Cd2 O8 Zr3 [#12], (1 0 0) facet
functional: the study of adsorption in HSE06+D4 (starting from r²SCAN's structures)
ΔE$_{ads}$ of F (HSE06-D4): 2.47 eV